Computed values

MnP-type zirconium monotelluride (space group Pnma) by r2SCAN+rVV10, from the Fermi surface => average Drude plasma frequency 1.99 eV
Pt3SnS4Se4 (space group P3m1), under 1 GPa by r2SCAN+D3(BJ) (remark: doubtful: the gap is so narrow that the bands may be crossed or inverted) => computed Eg (direct) 0.855 eV
Cu3BiS4 (space group Pmn21), at T = 300 K by r2SCAN => median mean free path of heat-carrying phonons 6.3 nm, median vg (heat carriers) 1.5 km/s, τ_median of heat-conducting phonons 6.4 ps
MgZrPd2Bi2 (space group I-42d), at 600 K by r2SCAN => median mean free path of heat-carrying phonons 37 nm, median vg (heat carriers) 1.9 km/s, τ_median of heat-conducting phonons 16 ps
NpRaO3 (space group Imma) by r2SCAN+U => principal component of the electric field gradient at the radium site -9.99 ×10²¹ V/m², EFG asymmetry parameter η at the Ra site 0.63
MoW6V (space group Cmmm) by r2SCAN => total DOS at the Fermi energy calculated with SOC 0.38 per eV per atom
Ni3CoSc4(110) (space group P4/mmm), film 6.6 angstroms in thickness by PBEsol => DOS within ~0.2 eV of EF 0.781 states/eV per atom, maximum local spin moment 0.000 μ_B
ReRb2ClF5 (space group I4mm) by r2SCAN => average volume per atom 20.0 Å³/atom
Rh2Y2Si3 (space group Cmcm) by r2SCAN (remark: metallic, and in good metals electrons carry most of the heat) => Pugh ratio (K/G) 1.81, longitudinal wave velocity 6.14 km/s, vt 3.46 km/s, average acoustic velocity 3.85 km/s, Debye characteristic temperature 441 K, minimum lattice thermal conductivity 1.1 W/mK
BiRh9P5 (space group P2), far configuration by r2SCAN (remark: doubtful: it includes the strain energy of another functional's geometry) => E_int of the pair (< 0 for attraction) 0.247 eV
MgCd2CuO4 (space group R3m) by PET-OMat-S (machine-learned potential) => arithmetic mean of the Voigt and Reuss shear moduli 20.44 GPa, isotropic Young's modulus in the Voigt–Reuss–Hill (VRH) scheme 57.39 GPa, C11 133.8 GPa, C12 79.87 GPa, C13 76.46 GPa, C33 164.2 GPa
SnAg2AsSe2S2 (space group P1), superlattice with a 2 + 2 repeat by PET-OMAD-S (machine-learned potential) => average volume per atom 20.6 Å³/atom
Y8GeSb4Se3 (space group R-3m) by r2SCAN+rVV10 => imaginary part of the interband dielectric function at 3 eV 9.2, imaginary part of the interband dielectric function at 5 eV 9.1
Au5Pd7 (space group C2/m) by r2SCAN => computed band gap with SOC 0.00 eV
GaAl3BP5 (space group R3m), +0.5% biaxial strain in the (10-10) plane by r2SCAN => electron band mass 0.21 mₑ
Al5Mn2 (space group C2/m) by r2SCAN => elastic constant C44 79.4 GPa, elastic constant C55 59.4 GPa, elastic constant C66 80.0 GPa, elastic constant C15 -12.0 GPa, elastic constant C25 -2.6 GPa, elastic constant C35 7.8 GPa
PdLaAs (space group P63/mmc) by HSE06+SOC => intrinsic thermopower at room temperature with a scattering rate proportional to the density of states 101 μV/K, intrinsic thermopower at 600 K with a scattering rate proportional to the density of states 89 μV/K, intrinsic thermopower at 900 K with a scattering rate proportional to the density of states 69 μV/K
P63/mmc dysprosium(10-10) on a P-3m1 SrMg2Sb2(10-11) substrate by r2SCAN+rVV10 with HSE06 band edges (remark: this method failed a lab check: a barrier's change between two metals on one substrate; 4f levels left out) => φBn 0.269 eV, φBp 1.03 eV
TaZrMg (space group Cmme) by r2SCAN => magnitude of e²qQ/h at the Zr site 26.6 MHz, highest Zr NQR frequency 7.77 MHz, principal component of the electric field gradient at the tantalum site -14.2 ×10²¹ V/m², EFG asymmetry parameter η at the Ta site 0.99, magnitude of e²qQ/h at the Ta site 1085 MHz, highest Ta NQR frequency 208 MHz
AlPtLi2(111) (space group F-43m) by r2SCAN => surface formation energy 0.87 J m⁻²
ZnCd2HgS4 (space group Pmn21) by an estimate of the branch point (r2SCAN) => EBP − E_VBM 1.29 eV
SnCd4STe2Se2 (space group C2/m) by r2SCAN => formation energy per atom -0.50 eV per atom
Ti2SnN (space group P63/mmc), neutral Ti vacancy, 32-atom cell, from the pure elements by HSE06 (remark: doubtful: it includes the strain energy of another functional's geometry) => E_f 2.06 eV
W3Te4 (space group R-3) by r2SCAN+rVV10 => elastic constant C15 -8.3 GPa
C18H20CdN6O8 (space group P-1) by r2SCAN+rVV10 shifted to the HSE06 gap => absorption threshold for vertical transitions at α = 1 μm⁻¹ 4.07 eV, computed blueshift of the absorption onset from the bandgap 0.04 eV, absorption threshold for vertical transitions at α = 10 μm⁻¹ 4.07 eV, direct-transition absorption coefficient α(589 nm) 0.00 per μm, ideal solar cell efficiency η (thickness L = 0.5 μm, direct absorption) 0.0 %
PdLa4 (space group I4/m) by r2SCAN => imaginary part of the interband dielectric function at 3 eV 9.6, imaginary part of the interband dielectric function at 5 eV 5.1
Fm-3m SrF2(111) on P4/nmm Ba2OTe(001) by r2SCAN+rVV10 => separation work 0.331 J m⁻², smallest cross-interface atomic separation 2.72 Å, interface dipole potential 0.0321 eV
Zn4Au3PdCa2 (space group P-4m2) by r2SCAN => first-neighbor distance r(Au–Zn) 2.53 Å, first-neighbor distance r(Pd–Zn) 2.56 Å, first-neighbor distance r(Ca–Au) 3.17 Å
Mg7BaO8 (space group P-6m2) by r2SCAN => average volume per atom 11.1 Å³/atom
antimony(0001)/boron phosphide (110) by r2SCAN+rVV10 (remark: this method failed its lab check) => ideal work of separation (W_sep) 0.52 J m⁻², metal–substrate work of adhesion Wa (not exceeding 2σ_metal) 0.52 J m⁻², contact angle (CA) 43 deg
Ir6FeMo (space group P4/mmm), neutral Mo vacancy (V_{Mo}), 32-site supercell by r2SCAN (remark: not the ground state) => mean radial shift ⟨Δr⟩ of the defect's first neighbours (negative if inward) -0.010 Å, largest displacement magnitude among host-lattice atoms 0.040 Å
RbCuSe2O8 (space group C2/m) by HSE06 => computed Eg 2.04 eV